hexagonal Pd1 Rh2 Zn3 Zr3 [P6̄2m] by DFT-r2SCAN → plasma frequency along the a axis 2.9 eV, Drude plasma energy ħω_p in the c direction 4.3 eV
Pd5SnSi [P4/mmm] by DFT-r2SCAN → intraband plasma frequency Ωp 3.5 eV, rms Fermi velocity 0.72 ×10⁶ m/s, ω_log 13 meV, ħω̄_2 18 meV, λ⟨(ħω)²⟩ 40 meV², λ-weighted median phonon energy 13 meV
orthorhombic Au1 In1 Nb4 [Cmmm] by PBEsol with spin–orbit coupling → plasma frequency along the a axis 5.6 eV, plasma frequency along the b axis 3.7 eV, Drude plasma energy ħω_p in the c direction 5.1 eV
pyrite-type platinum dibismuthide [Pa3̄] by PBEsol with spin–orbit coupling → intraband plasma frequency Ωp 2.1 eV, rms Fermi velocity 0.49 ×10⁶ m/s, DOS at EF summed over both spin channels 0.19 per eV per atom, Eliashberg coupling constant λ 0.14, transport electron-phonon coupling constant 0.14, phonon energy at which the cumulative transport electron-phonon coupling reaches half its total 8.2 meV
Hf2GaN [P63/mmc] by DFT-r2SCAN → plasma frequency along the a axis 4.6 eV, Drude plasma energy ħω_p in the c direction 4.0 eV
rhombohedral In1 Se6 Ti3 [R3̄] by DFT-r2SCAN → intraband plasma frequency Ωp 2.1 eV, rms Fermi velocity 0.33 ×10⁶ m/s, DOS at EF summed over both spin channels 0.43 per eV per atom, Eliashberg coupling constant λ 0.35, transport electron-phonon coupling constant 0.54, phonon energy at which the cumulative transport electron-phonon coupling reaches half its total 16 meV
MAX-phase Zr₂InN by DFT-r2SCAN → intraband plasma frequency Ωp 3.7 eV, rms Fermi velocity 0.48 ×10⁶ m/s, DOS at EF summed over both spin channels 0.41 per eV per atom, Eliashberg coupling constant λ 0.42, transport electron-phonon coupling constant 0.42, phonon energy at which the cumulative transport electron-phonon coupling reaches half its total 21 meV
Ni5Al3 [Cmmm] by DFT-r2SCAN → plasma frequency along the a axis 4.6 eV, plasma frequency along the b axis 3.4 eV, Drude plasma energy ħω_p in the c direction 4.3 eV
tetragonal Au4 Cd2 Sr1 [I4/mmm] by PBEsol with spin–orbit coupling → intraband plasma frequency Ωp 4.8 eV, rms Fermi velocity 0.85 ×10⁶ m/s, ω_log 8.2 meV, ħω̄_2 9.9 meV, λ⟨(ħω)²⟩ 24 meV², λ-weighted median phonon energy 7.6 meV
orthorhombic Ag1 La1 Pd1 [Pnma] by DFT-r2SCAN → intraband plasma frequency Ωp 3.4 eV, rms Fermi velocity 0.46 ×10⁶ m/s, DOS at EF summed over both spin channels 0.47 per eV per atom, Eliashberg coupling constant λ 0.29, transport electron-phonon coupling constant 0.28, phonon energy at which the cumulative transport electron-phonon coupling reaches half its total 10 meV
tetragonal Mo1 Nb2 Sn1 [P4₂/mmc] by DFT-r2SCAN → intraband plasma frequency Ωp 2.3 eV, rms Fermi velocity 0.28 ×10⁶ m/s, ω_log 19 meV, ħω̄_2 22 meV, λ⟨(ħω)²⟩ 280 meV², λ-weighted median phonon energy 21 meV
SmAg2Si2 [I4/mmm] by DFT-r2SCAN → plasma frequency along the a axis 4.5 eV, Drude plasma energy ħω_p in the c direction 4.1 eV